Simulation summary

compound & symmetry & method & density [g/cm³] & energy above competing phases [meV/atom] & cohesive energy [eV/atom] \\
\hline
SrMg2FeH8 & P-3m1 & r2SCAN & 2.94 & -25 & 2.82 \\